r2SCAN meta-GGA run on orthorhombic Ti₂TaO₂N₃ [Cmcm] finished: volume of the unit cell (32 atoms) = 378.6 Å³
r2SCAN meta-GGA run on orthorhombic ZnB₂O₄ [Cccm] finished: volume of the unit cell (Z = 4) = 230.8 Å³
r2SCAN+U run on BaMnCrO6 [Pc] finished: volume of the unit cell (Z = 8) = 1017 Å³
PET-OMat-S (machine-learned potential) run on orthorhombic In₃Te [Pnma] finished: volume of the unit cell = 478.0 Å³, number of atoms in the cell = 16, volume per atom = 29.88 Å³
r2SCAN meta-GGA run on HgBe3S3Te [R3m] finished: volume of the unit cell (hexagonal axes) = 460.8 Å³, number of atoms in the cell = 24
r2SCAN meta-GGA run on cubic RbVF₃ [Pm-3m] finished: volume of the unit cell = 72.52 Å³, number of formula units Z = 1
r2SCAN meta-GGA run on tetragonal EuRh₂Si₂ [I4/mmm] finished: volume of the unit cell = 170.8 Å³, number of formula units Z = 2, volume per atom = 17.08 Å³
DFT (PBEsol) run on monoclinic HfTa₂Mo₂WC₆ [Pm] finished: volume of the unit cell (Z = 1) = 129.2 Å³
r2SCAN+D3(BJ) run on BeAg2SnTe3Se [P1] finished: volume of the unit cell (8 atoms) = 226.0 Å³, volume per atom = 28.25 Å³
PET-OMat (a learned potential that was trained on PBE), at its own relaxed structure and not DFT's run on B20 CoSi [P213] finished: volume of the unit cell = 86.88 Å³, number of atoms in the cell = 8
r2SCAN meta-GGA run on tetragonal Ti₂W₅Co [P4/mmm] finished: volume of the unit cell = 122.6 Å³, number of formula units Z = 1
HSEsol run on MgCd2WO6 [C2/m] finished: volume of the unit cell = 224.4 Å³, number of atoms in the cell = 20
HSE12 run on monoclinic Mg₂Pd₃Sn [C2/m] finished: volume of the unit cell = 196.8 Å³, number of formula units Z = 2, volume per atom = 16.40 Å³
DFT (PBEsol) run on TaNiCuSi2 [I-4m2] finished: volume of the unit cell = 128.5 Å³, number of formula units Z = 2
r2SCAN meta-GGA run on monoclinic Na₂Ca₃Si₃O₁₀ [C2/c] finished: volume of the unit cell (Z = 4) = 944.6 Å³
r2SCAN meta-GGA run on tetragonal Ti₂ON [P4/mmm] finished: volume of the unit cell = 38.40 Å³, number of atoms in the cell = 4
DFT (PBE) run on triclinic AlGa₂PAs₂ [P1] finished: volume of the unit cell = 412.3 Å³, number of formula units Z = 3
PET-MAD-S 1.6 (machine-learned potential) run on orthorhombic CuInSTe [I2₁2₁2₁] finished: volume of the unit cell (16 atoms) = 406.9 Å³, volume per atom = 25.43 Å³
MACE-MPA-0 (machine-learned potential) run on hexagonal GaP [P6₃/mmc] finished: volume of the unit cell (4 atoms) = 68.29 Å³, volume per atom = 17.07 Å³
MACE-MPA-0 (machine-learned potential) run on hexagonal LaCeCu₂Sn₂ [P-6m2] finished: volume of the unit cell = 292.6 Å³, number of atoms in the cell = 12
HSEsol run on CdAl2P4H4 [I-4] finished: volume of the unit cell = 384.8 Å³, number of formula units Z = 2
r2SCAN meta-GGA run on tetragonal Cs₃WO₈ [I-42m] finished: volume of the unit cell (Z = 2) = 459.4 Å³, volume per atom = 19.14 Å³
DFT (PBE) run on orthorhombic ZrSiS₄ [Cmmm] finished: volume of the unit cell (Z = 2) = 242.9 Å³
r2SCAN meta-GGA run on tetragonal Hf₂Ni₂Pd [I4/mmm] finished: volume of the unit cell = 155.8 Å³, number of atoms in the cell = 10
DFT (PBEsol) run on berthierite (FeSb₂S₄) (remark: doubtful) finished: volume of the unit cell = 529.4 Å³, number of formula units Z = 4
DFT (PBEsol) run on trigonal ordered Sb₂Te₀.₅Se₀.₅ [P-3m1] finished: volume of the unit cell (12 atoms) = 344.9 Å³, volume per atom = 28.74 Å³
DFT (PBEsol) run on ScTaO4 [Cmmm] finished: volume of the unit cell (12 atoms) = 141.4 Å³, volume per atom = 11.78 Å³
DFT (PBE) run on FeNiP4 [P4/mmm] finished: volume of the unit cell (6 atoms) = 80.70 Å³
optPBE-vdW run on orthorhombic TaW₃Ni₂ [Cmmm] finished: volume of the unit cell (Z = 2) = 177.8 Å³
DFT-LDA run on L12 Fe₃Au finished: volume of the unit cell = 48.98 Å³, number of formula units Z = 1
r2SCAN meta-GGA run on orthorhombic InGa₄AlP₆ [Pmm2] finished: volume of the unit cell = 253.4 Å³, number of formula units Z = 1
r2SCAN meta-GGA run on TaRhP [Pnma] finished: volume of the unit cell (12 atoms) = 168.7 Å³, volume per atom = 14.06 Å³